DFT results

formula  symmetry  system  method  remark  result
rhombohedral HITeZr  R3m, no. 160  2D sheet, layer number N = 1  HISS  -  CBM effective mass 1.50 m_0
tetragonal Hf5Te4  I4/m, no. 87  (110) surface, Te-terminated, with Hf beneath  r2SCAN  -  electron work function 3.47 eV
hexagonal CLu2N2O2  P63/mmc, no. 194  using the Y2CN2O2 cell parameters  r2SCAN  -  static dielectric constant κ 13.1
monoclinic IIrTe  P21/m, no. 11  -  r2SCAN+rVV10  -  avg. Bader charge (Ir) -0.20 e; avg. Bader charge (Te) 0.31 e; avg. Bader charge (I) -0.11 e
orthorhombic F3Mn2O  Imma, no. 74  -  r2SCAN+U  -  bulk modulus B0 127 GPa
monoclinic SeTeTi  P2/m, no. 10  -  r2SCAN+rVV10  -  unscreened Drude plasma energy 1.73 eV; minimum unscreened plasma energy over polarizations 0.82 eV; lowest bulk plasmon energy 6.37 eV; fraction of incident sunlight absorbed by an opaque specimen 57 %; daylight transmission at 10 nm thickness 46 %; hyperbolic bandwidth 0.11 eV
F-43m ZnTe(110)/I-42d CuInSe2(110)  -  -  r2SCAN+rVV10  this method missed its lab check  conduction band offset (ZnTe relative to CuInSe2) 1.37 eV
rhombohedral CdF6Pd  R-3, no. 148  substitutional silver impurity at the cadmium site (Ag_Cd)  r2SCAN with HSE06 band edges  -  no. of unpaired electrons for defect charge +1 2; no. of unpaired electrons for defect charge 0 1; no. of unpaired electrons for defect charge -1 0.00